Simulation summary

Calculations on SnGeTe2 [R3m] with r2SCAN+rVV10 yield a unit cell volume (hexagonal axes, 12 atoms) of 354.5 Å³.
Calculations on Mn4Ta2GeSi [P4/mmm] with PET-OMat-S (machine-learned potential) yield a cell volume V of 105.3 Å³, a number of formula units Z of 1 and a volume per atom of 13.17 Å³.
With r2SCAN, we obtain for ZnCa17Sr9O27 [R3m] a volume of the conventional unit cell (hexagonal axes, Z = 3) of 2388 Å³ and a volume per atom of 14.74 Å³.
With r2SCAN, we obtain for Pd16Nb7Ta3 [Pmmm] a unit cell volume of 411.8 Å³ and a number of atoms in the cell of 26.
With PBEsol, we obtain for AlGa6N3P4 [R3m] a cell volume (hexagonal axes, 42 atoms) of 678.5 Å³.
Calculations on AuCa2P [Cm] with PBEsol+D3(BJ) yield a cell volume (8 atoms) of 198.4 Å³.
With r2SCAN, we obtain for Zr4N5 [C2/m] a unit cell volume (36 atoms) of 513.0 Å³.
With PBEsol, we obtain for Al4Co2RhIr [P4/mmm] a volume of the conventional unit cell (16 atoms) of 197.8 Å³ and a volume per atom of 12.36 Å³.
With r2SCAN, we obtain for Ga4Pt2RhBa [R-3m] a volume of the conventional unit cell (hexagonal axes) of 460.6 Å³, a number of formula units Z of 3 and a volume per atom of 19.19 Å³.
With LDA, we obtain for Ti3Si [Pm-3n] a conventional cell volume of 116.6 Å³ and a number of formula units Z of 2.
With PBEsol, we obtain for Ti2W2Ta [I4/mmm] a unit cell volume (Z = 2) of 162.5 Å³.
With r2SCAN+rVV10, we obtain for Sn7HfMg8Ag8K8O32 [P1] a volume of the unit cell of 849.9 Å³, a number of formula units Z of 1 and a volume per atom of 13.28 Å³.
Calculations on Sb4Se3 [R-3m] with PBEsol (remark: doubtful: it relaxed to a cell whose proportions differ from the given one's by over 8%) yield a unit cell volume (hexagonal axes) of 570.3 Å³ and a number of formula units Z of 3.
With GFN1-xTB (tight binding), we obtain for B3P2As [I-4m2] a volume of the conventional unit cell (Z = 2) of 148.0 Å³.
Calculations on WSeS [P-3m1] with PET-OMAD-S+D3(BJ) (machine-learned potential) yield a unit cell volume of 211.7 Å³ and a number of formula units Z of 4.
With r2SCAN+rVV10, we obtain for AuRbS2 [P4/mbm] a unit cell volume (Z = 2) of 207.0 Å³.